At the PET-MAD, harmonic (on a structure that the potential relaxed and DFT didn't) level, PTi3 (Pnma) shows a ratio of the lowest phonon gap's upper edge to its lower (1 if there is no gap) by a learned potential of 1.04, a zero-point energy by a learned potential of 45.9 meV per atom, a vibrational entropy at 298 K by a learned potential of 96.0 J/(mol K) and a harmonic heat capacity at 298 K by a learned potential of 88.0 J/(mol K).
According to a learned potential, harmonic, on a structure that the potential relaxed and DFT didn't, AgBiSe2 (silver bismuth selenide) (P-3m1) has a ratio of the lowest phonon gap's upper edge to its lower (1 if there is no gap) by a learned potential of 1, a zero-point energy by a learned potential of 17.0 meV per atom and a vibrational entropy at 298 K by a learned potential of 193.6 J/(mol K). Experimentally, it has a standard entropy of 205 J/(mol K) (298 K, EMF).
At the a learned potential, harmonic, on a structure that the potential relaxed and DFT didn't level, H3LiO5S (P1) shows a ratio of the lowest phonon gap's upper edge to its lower (1 if there is no gap) by a learned potential of 1.13, a zero-point energy by a learned potential of 161.1 meV per atom and a vibrational entropy at 298 K by a learned potential of 132 J/(mol K).
According to a learned potential, harmonic, on a structure that the potential relaxed and DFT didn't, Cu2Pt2Zn (I4/mmm) has a ratio of the lowest phonon gap's upper edge to its lower (1 if there is no gap) by a learned potential of 1, a zero-point energy by a learned potential of 28.5 meV per atom and a vibrational entropy at 298 K by a learned potential of 178.0 J/(mol K).
According to a learned potential, harmonic, on a structure that the potential relaxed and DFT didn't, Al4Au4Na (I422) (element: Na) has a ratio of the lowest phonon gap's upper edge to its lower (1 if there is no gap) by a learned potential of 1.44, a zero-point energy by a learned potential of 32.5 meV per atom, a vibrational entropy at 298 K by a learned potential of 323.1 J/(mol K), a mean frequency of Na's vibrations by a learned potential of 89 cm⁻¹ and a root-mean-square displacement of Na along one axis at 298 K by a learned potential of 0.243 Å.
According to PET-MAD, harmonic, on a structure that the potential relaxed and DFT didn't, AcCdInO4 (Pnma) has a ratio of the lowest phonon gap's upper edge to its lower (1 if there is no gap) by a learned potential of 1.04, a zero-point energy by a learned potential of 46.9 meV per atom and a vibrational entropy at 298 K by a learned potential of 189.0 J/(mol K).
According to a learned potential, harmonic, on a structure that the potential relaxed and DFT didn't, GaPSi2 (R3m) has a ratio of the lowest phonon gap's upper edge to its lower (1 if there is no gap) by a learned potential of 1.03, a zero-point energy by a learned potential of 55.6 meV per atom and a vibrational entropy at 298 K by a learned potential of 87.6 J/(mol K).
According to PET-OMat, harmonic (on a structure that the potential relaxed and DFT didn't), Ba4Fe3O7 (Immm) (element: Fe) has a ratio of the lowest phonon gap's upper edge to its lower (1 if there is no gap) by a learned potential of 1, a zero-point energy by a learned potential of 40.4 meV per atom, a vibrational entropy at 298 K by a learned potential of 407 J/(mol K), a harmonic heat capacity at 298 K by a learned potential of 314 J/(mol K), a mean frequency of Fe's vibrations by a learned potential of 199 cm⁻¹ and a root-mean-square displacement of Fe along one axis at 298 K by a learned potential of 0.080 Å.
According to a learned potential, harmonic, on a structure that the potential relaxed and DFT didn't, SbTeBr (Pnma) has a ratio of the lowest phonon gap's upper edge to its lower (1 if there is no gap) by a learned potential of 1, a zero-point energy by a learned potential of 18.4 meV per atom and a vibrational entropy at 298 K by a learned potential of 140.7 J/(mol K).
According to a learned potential, harmonic, on a structure that the potential relaxed and DFT didn't, YBiF6 (Amm2) has a ratio of the lowest phonon gap's upper edge to its lower (1 if there is no gap) by a learned potential of 1.07, a zero-point energy by a learned potential of 46.6 meV per atom and a vibrational entropy at 298 K by a learned potential of 201.6 J/(mol K).
According to a learned potential, harmonic, on a structure that the potential relaxed and DFT didn't, Be2P2Zn (P-3m1) has a ratio of the lowest phonon gap's upper edge to its lower (1 if there is no gap) by a learned potential of 1.17, a zero-point energy by a learned potential of 56.0 meV per atom and a vibrational entropy at 298 K by a learned potential of 116.5 J/(mol K).
At the a learned potential, harmonic, on a structure that the potential relaxed and DFT didn't level, BaMg2P2 (I4/mmm) (element: Ba) shows a ratio of the lowest phonon gap's upper edge to its lower (1 if there is no gap) by a learned potential of 1, a zero-point energy by a learned potential of 39.7 meV per atom, a vibrational entropy at 298 K by a learned potential of 148.5 J/(mol K), a mean frequency of Ba's vibrations by a learned potential of 67 cm⁻¹ and a root-mean-square displacement of Ba along one axis at 298 K by a learned potential of 0.124 Å.
According to PET-OMat, harmonic (on a structure that the potential relaxed and DFT didn't), K2La2MnO5 (R3m) has a ratio of the lowest phonon gap's upper edge to its lower (1 if there is no gap) by a learned potential of 1, a zero-point energy by a learned potential of 40.4 meV per atom, a vibrational entropy at 298 K by a learned potential of 288 J/(mol K) and a harmonic heat capacity at 298 K by a learned potential of 224 J/(mol K).
At the a learned potential, harmonic, on a structure that the potential relaxed and DFT didn't level, BaMgS2 (Cmc21) shows a ratio of the lowest phonon gap's upper edge to its lower (1 if there is no gap) by a learned potential of 1, a zero-point energy by a learned potential of 36.2 meV per atom and a vibrational entropy at 298 K by a learned potential of 128.0 J/(mol K).
At the a learned potential, harmonic, on a structure that the potential relaxed and DFT didn't level, Gd2O7Rb8 (P21/c) shows a ratio of the lowest phonon gap's upper edge to its lower (1 if there is no gap) by a learned potential of 1.53, a zero-point energy by a learned potential of 31.9 meV per atom and a vibrational entropy at 298 K by a learned potential of 668 J/(mol K).
According to a learned potential, harmonic, on a structure that the potential relaxed and DFT didn't, RbVF3 (Pm-3m) (element: V) has a ratio of the lowest phonon gap's upper edge to its lower (1 if there is no gap) by a learned potential of 1.18, a zero-point energy by a learned potential of 43.5 meV per atom, a vibrational entropy at 298 K by a learned potential of 138.5 J/(mol K), a mean frequency of V's vibrations by a learned potential of 274 cm⁻¹ and a root-mean-square displacement of V along one axis at 298 K by a learned potential of 0.068 Å.
According to a learned potential, harmonic, on a structure that the potential relaxed and DFT didn't, Au3KS2 (P-3m1) (element: K) has a ratio of the lowest phonon gap's upper edge to its lower (1 if there is no gap) by a learned potential of 2.3, a zero-point energy by a learned potential of 26.5 meV per atom, a vibrational entropy at 298 K by a learned potential of 268.2 J/(mol K), a mean frequency of K's vibrations by a learned potential of 73 cm⁻¹ and a root-mean-square displacement of K along one axis at 298 K by a learned potential of 0.207 Å.
At the PET-MAD, harmonic (on a structure that the potential relaxed and DFT didn't) level, SrTa2O6 (strontium metatantalate) (P63/mcm) shows a ratio of the lowest phonon gap's upper edge to its lower (1 if there is no gap) by a learned potential of 1.12, a zero-point energy by a learned potential of 63.8 meV per atom, a vibrational entropy at 298 K by a learned potential of 202.5 J/(mol K) and a harmonic heat capacity at 298 K by a learned potential of 172.8 J/(mol K).
According to PET-OMAD, harmonic (on a structure that the potential relaxed and DFT didn't), CuSe2Y (P3m1) (element: Cu) has a ratio of the lowest phonon gap's upper edge to its lower (1 if there is no gap) by a learned potential of 1, a zero-point energy by a learned potential of 25.9 meV per atom, a vibrational entropy at 298 K by a learned potential of 150.4 J/(mol K), a harmonic heat capacity at 298 K by a learned potential of 95.6 J/(mol K), a mean frequency of Cu's vibrations by a learned potential of 124 cm⁻¹ and a root-mean-square displacement of Cu along one axis at 298 K by a learned potential of 0.113 Å.
According to a learned potential, harmonic, on a structure that the potential relaxed and DFT didn't, GeHfMg (Pnma) (element: Ge) has a ratio of the lowest phonon gap's upper edge to its lower (1 if there is no gap) by a learned potential of 1.2, a zero-point energy by a learned potential of 34.0 meV per atom, a vibrational entropy at 298 K by a learned potential of 96.0 J/(mol K), a mean frequency of Ge's vibrations by a learned potential of 172 cm⁻¹ and a root-mean-square displacement of Ge along one axis at 298 K by a learned potential of 0.075 Å.
According to a learned potential, harmonic, on a structure that the potential relaxed and DFT didn't, GaBr (gallium(I) bromide) (P-3m1) has a ratio of the lowest phonon gap's upper edge to its lower (1 if there is no gap) by a learned potential of 1.28, a zero-point energy by a learned potential of 21.5 meV per atom and a vibrational entropy at 298 K by a learned potential of 95.6 J/(mol K).
According to PET-OMAD, harmonic, on a structure that the potential relaxed and DFT didn't, Y4Sn3Si (Amm2) has a ratio of the lowest phonon gap's upper edge to its lower (1 if there is no gap) by a learned potential of 1.22, a zero-point energy by a learned potential of 26.2 meV per atom and a vibrational entropy at 298 K by a learned potential of 298.4 J/(mol K).
At the a learned potential, harmonic, on a structure that the potential relaxed and DFT didn't level, Cs2CN2HCl (Pnma) shows a ratio of the lowest phonon gap's upper edge to its lower (1 if there is no gap) by a learned potential of 2.22, a zero-point energy by a learned potential of 95.8 meV per atom and a vibrational entropy at 298 K by a learned potential of 238.0 J/(mol K).
At the PET-MAD, harmonic (on a structure that the potential relaxed and DFT didn't) level, AlSiTe4Tl (I222) (element: Tl) shows a ratio of the lowest phonon gap's upper edge to its lower (1 if there is no gap) by a learned potential of 1.06, a zero-point energy by a learned potential of 26.4 meV per atom, a vibrational entropy at 298 K by a learned potential of 318.5 J/(mol K), a harmonic heat capacity at 298 K by a learned potential of 163.8 J/(mol K), a mean frequency of Tl's vibrations by a learned potential of 32 cm⁻¹ and a root-mean-square displacement of Tl along one axis at 298 K by a learned potential of 0.232 Å.